Computed values

## CoTiF$_{6}$ (R-3), F 1s level, reference: LiF, in space group 225
DFT-r2SCAN results
binding energy shift: 2.63 eV
initial state part of the shift: 4.04 eV
screening part of the shift: -1.41 eV